Calculated properties

At the SevenNet-0 (machine-learned potential) level, TaO2F (space group P4/mmm) shows a volume of the conventional unit cell of 62.17 Å³, a number of formula units Z of 1 and a volume per atom of 15.54 Å³.